Computed values

Within r2SCAN meta-GGA, orthorhombic WMo<sub>2</sub> (space group Cmmm, no. 65) is found to have a resistivity times mean free path along worst axis of 8.18 ×10⁻¹⁶ Ω m².